At the r²SCAN+U level, Mn5F6 [R-3m] shows a volume of the conventional unit cell (hexagonal axes, 33 atoms) of 687.1 Å³ and a volume per atom of 20.82 Å³.
At the vdW-DF2 level, CdHOBr [#186] shows a cell volume V of 145.5 Å³ and a number of formula units Z of 2.